Calculations on K2NaUSe4 (P2/m) with r2SCAN+rVV10 yield a density of states effective mass for electrons of 9.2 m0, a 300 K effective density of conduction-band states NC of 7e+20 cm⁻³, an energy difference from the first conduction band to the next with the same spin of 0.00 eV, an effective mass of a hole (m*h) of 2.7 m0, a hole density-of-states effective mass of 3.6 m0 and a hole effective density of states (Nv) at 300 K of 1.7e+20 cm⁻³. With r2SCAN, we obtain for BaMg2N2 (I4/mmm) a density of states effective mass for electrons of 1.1 m0, a 300 K effective density of conduction-band states NC of 2.9e+19 cm⁻³, an energy separation to the next conduction band of 0.15 eV, an effective mass of a hole (m*h) of 1.0 m0, a hole density-of-states effective mass of 2.5 m0 and a hole effective density of states (Nv) at 300 K of 1e+20 cm⁻³. Calculations on La6CoCl10 (P-1) with r2SCAN+rVV10 yield a density of states effective mass for electrons of 10 m0, a 300 K effective density of conduction-band states NC of 8.2e+20 cm⁻³, an energy difference from the first conduction band to the next with the same spin of 0.01 eV, an effective mass of a hole (m*h) of 16 m0, a hole density-of-states effective mass of 6.6 m0 and a hole effective density of states (Nv) at 300 K of 4.2e+20 cm⁻³. Calculations on RaEu2PdO5 (P4/mbm) with r2SCAN yield a density of states effective mass for electrons of 7.2 m0, a 300 K effective density of conduction-band states NC of 4.9e+20 cm⁻³, an energy difference from the first conduction band to the next with the same spin of 0.00 eV, an energy separation to the opposite-spin conduction band minimum of 2.43 eV, an effective mass of a hole (m*h) of 6.8 m0 and a hole density-of-states effective mass of 6.8 m0.